DFT results

In2SnSe [I-42d]; r2SCAN+rVV10; absorption of a small sphere in water (400 to 700 nm): 12 μm²/μm³; absorption of a small sphere in water (700 to 1350 nm): 2.5 μm²/μm³
Hf5TaSi4 [P4/m]; DFT-r2SCAN; absorption of a small sphere in water (400 to 700 nm): 14 μm²/μm³; absorption of a small sphere in water (700 to 1350 nm): 5.8 μm²/μm³
GaAuPt6 [No. 123]; DFT-r2SCAN; absorption of a small sphere in water (400 to 700 nm): 15 μm²/μm³; absorption of a small sphere in water (700 to 1350 nm): 3.7 μm²/μm³
Au2ZnSn [Pmmn]; DFT-r2SCAN; absorption of a small sphere in water (400 to 700 nm): 12 μm²/μm³; absorption of a small sphere in water (700 to 1350 nm): 3.8 μm²/μm³
Sr3Ag2Sn [Cmmm]; DFT-r2SCAN; absorption of a small sphere in water (400 to 700 nm): 31 μm²/μm³; absorption of a small sphere in water (700 to 1350 nm): 7.6 μm²/μm³
YNi4Sn [Cmmm]; DFT-r2SCAN; absorption of a small sphere in water (400 to 700 nm): 24 μm²/μm³; absorption of a small sphere in water (700 to 1350 nm): 4.7 μm²/μm³
Cu2Mg2Sr [No. 139]; DFT-r2SCAN; absorption of a small sphere in water (400 to 700 nm): 29 μm²/μm³; absorption of a small sphere in water (700 to 1350 nm): 3.1 μm²/μm³
SnFe3Ge [No. 166]; DFT-r2SCAN; absorption of a small sphere in water (400 to 700 nm): 18 μm²/μm³; absorption of a small sphere in water (700 to 1350 nm): 4.6 μm²/μm³
CuCaP2 [No. 42]; DFT-r2SCAN; absorption of a small sphere in water (400 to 700 nm): 14 μm²/μm³; absorption of a small sphere in water (700 to 1350 nm): 8.8 μm²/μm³
SnAg2Te3 [No. 44]; r2SCAN+rVV10; absorption of a small sphere in water (400 to 700 nm): 8.5 μm²/μm³; absorption of a small sphere in water (700 to 1350 nm): 5.2 μm²/μm³
AlAuV2 [No. 139]; DFT-r2SCAN; absorption of a small sphere in water (400 to 700 nm): 9.3 μm²/μm³; absorption of a small sphere in water (700 to 1350 nm): 5.7 μm²/μm³
Ir5BaSi3 [No. 63]; DFT-r2SCAN; absorption of a small sphere in water (400 to 700 nm): 15 μm²/μm³; absorption of a small sphere in water (700 to 1350 nm): 5.1 μm²/μm³
YGe2 [No. 63]; DFT-r2SCAN; absorption of a small sphere in water (400 to 700 nm): 18 μm²/μm³; absorption of a small sphere in water (700 to 1350 nm): 5.9 μm²/μm³
Pd9BaGe2 [No. 141]; DFT-r2SCAN; absorption of a small sphere in water (400 to 700 nm): 16 μm²/μm³; absorption of a small sphere in water (700 to 1350 nm): 4.8 μm²/μm³
RuTi6As2 [No. 189]; DFT-r2SCAN; absorption of a small sphere in water (400 to 700 nm): 13 μm²/μm³; absorption of a small sphere in water (700 to 1350 nm): 4.2 μm²/μm³
Zn6YBa2 [No. 191]; DFT-r2SCAN; absorption of a small sphere in water (400 to 700 nm): 32 μm²/μm³; absorption of a small sphere in water (700 to 1350 nm): 5.1 μm²/μm³
Sc2FeRh [P4/mmm]; DFT-r2SCAN; absorption of a small sphere in water (400 to 700 nm): 19 μm²/μm³; absorption of a small sphere in water (700 to 1350 nm): 6.4 μm²/μm³
Y2Ni4Ge3P [P4mm]; DFT-r2SCAN; absorption of a small sphere in water (400 to 700 nm): 18 μm²/μm³; absorption of a small sphere in water (700 to 1350 nm): 8.9 μm²/μm³
Al2IrCo2FeMn2 [No. 115]; DFT-r2SCAN; absorption of a small sphere in water (400 to 700 nm): 11 μm²/μm³; absorption of a small sphere in water (700 to 1350 nm): 4.7 μm²/μm³
Tl2K2Te2S [No. 12]; r2SCAN+rVV10; absorption of a small sphere in water (400 to 700 nm): 21 μm²/μm³; absorption of a small sphere in water (700 to 1350 nm): 2.5 μm²/μm³
TaHfCAs [No. 187]; DFT-r2SCAN; absorption of a small sphere in water (400 to 700 nm): 15 μm²/μm³; absorption of a small sphere in water (700 to 1350 nm): 4.2 μm²/μm³
Ga3Pt2Ba [No. 63]; DFT-r2SCAN; absorption of a small sphere in water (400 to 700 nm): 19 μm²/μm³; absorption of a small sphere in water (700 to 1350 nm): 5.7 μm²/μm³
Al6Au2Ba2Si3 [No. 107]; DFT-r2SCAN; absorption of a small sphere in water (400 to 700 nm): 12 μm²/μm³; absorption of a small sphere in water (700 to 1350 nm): 5.3 μm²/μm³
IrRh5B4 [No. 12]; DFT-r2SCAN; absorption of a small sphere in water (400 to 700 nm): 19 μm²/μm³; absorption of a small sphere in water (700 to 1350 nm): 5.1 μm²/μm³